1. Hg3Cd2Te5 (R3m): PET-MAD-S 1.6+D3(BJ) (machine-learned potential) unit cell volume (hexagonal axes) 1041 Å³, number of formula units Z 3
2. ordered Ba2Ge0.5Si0.5O2 (Pmn21): r²SCAN cell volume V (20 atoms) 456.2 Å³
3. BaZnSb2 (Pnma): r²SCAN unit-cell volume (16 atoms) 491.4 Å³
4. LaS (P63/mmc): r²SCAN unit cell volume (4 atoms) 105.0 Å³
5. HfWSi (I4mm): r²SCAN cell volume (Z = 2) 100.0 Å³, volume per atom 16.67 Å³
6. FeTe (P63/mmc): OFR2 unit cell volume 71.79 Å³, number of atoms in the cell 4, volume per atom 17.95 Å³
7. Pt3Ir5 (P4/mmm): HSE unit-cell volume (8 atoms) 115.4 Å³, volume per atom 14.43 Å³
8. CSi4 (I-4m2): GGA-PBEsol volume of the conventional unit cell (20 atoms) 312.0 Å³, volume per atom 15.60 Å³